r²SCAN+rVV10 with HSE06 band edges gives a film of hexagonal WSe₂(0001) on tetragonal SnF₄(001) a valence offset (film less substrate) of 5.26 eV and a conduction offset (film less substrate) of 1.13 eV. r²SCAN+rVV10 predicts that monoclinic CuAgSe (No. 8) has an elastic constant (C44) of 6.6 GPa, an elastic constant (C55) of 15.9 GPa, an elastic constant (C66) of 17.6 GPa, an elastic constant (C15) of -1.9 GPa, an elastic constant (C25) of -7.7 GPa and an elastic constant (C35) of 1.5 GPa. DFT-PBEsol gives orthorhombic Na₂KSbS₂Se₂ (No. 42) (remark: doubtful: the cell and its end members may not have kept one structure) an energy of mixing from Na3SbS2Se2 and K3SbS2Se2 in the Fmm2 structure of -15.21 meV/atom. band alignment (HSE06, as a correction to r²SCAN) gives the (100) surface of Tl2Nb4O11 (P21/m) (against: water) a margin for making hydrogen at pH 7 by HSE06 of 1.15 eV, a margin for making oxygen at pH 7 by HSE06 of 0.96 eV and a limiting margin for splitting neutral water by HSE06 of 0.96 eV. r²SCAN+rVV10 predicts that monoclinic C₇H₅BrN₂ (No. 14) has an elastic constant (C11) of 29.7 GPa, an elastic constant (C12) of 3.6 GPa, an elastic constant (C13) of 6.6 GPa, an elastic constant (C22) of 15.7 GPa, an elastic constant (C23) of 11.7 GPa and an elastic constant (C33) of 13.4 GPa. r²SCAN+rVV10 and r²SCAN gives orthorhombic PbS (No. 62) a hole Frohlich coupling of 0.875, a hole polaron binding of 25 meV, a hole polaron mass of 0.42 m_e and a mean longitudinal polar phonon of 29 meV. DFT (r2SCAN) predicts that NbO2 (I41/a) has a shear modulus of 88.9 GPa, a Young's modulus of 236 GPa, a Poisson ratio of 0.33, a density of 5.90 g/cm³, a hydrostatic bulk modulus of 229 GPa and a universal anisotropy index of 0.28. As measured, NbO2 (tetragonal, I41/a) has a shear modulus of 97.7 GPa (298 K, Hill average from single-crystal constants, ultrasonic pulse), a Poisson's ratio of 0.318 (298 K, Hill average from single-crystal constants, ultrasonic pulse), a density of 5.9 g/cm³ (theoretical density) and a bulk modulus of 234.19 GPa (296 K, isothermal, Hill average from single-crystal constants, ultrasonic pulse). PBEsol+D3 gives tetragonal Cs₂GeCl₅Br (No. 107) a lowest optical phonon at the zone centre (negative if imaginary) of 56.34 cm⁻¹. r²SCAN+rVV10 gives rhombohedral Cu₂RbSbBr₆ (No. 148) an electron density of states mass of 0.97 m_e, an effective density of conduction states at 300 K of 2.4e+19 per cm³, a distance to the next conduction band of 0.39 eV, a hole mass of 18 m_e, a hole density of states mass of 19 m_e and an effective density of valence states at 300 K of 2.1e+21 per cm³. r²SCAN with HSE06's shift gives tin aluminum gallium oxide glass (Sn₀.₇₅Al₀.₁₇Ga₀.₀₈O₁.₈₇₅) (remark: a learned potential made the glass) a refractive index at 633 nm of 2.043. r²SCAN+U predicts that cubic Fe₅CuO₈ (No. 216) (600 K) has a median free path (heat carriers) of 36 nm, a median speed (heat carriers) of 3.3 km/s and a median lifetime (heat carriers) of 9.9 ps. r²SCANh gives MgBe3C2 (P63mc) a theoretical least direct gap of 2.95 eV, a density of 2.48 g/cm³ and an energy above competing phases of 206 meV/atom.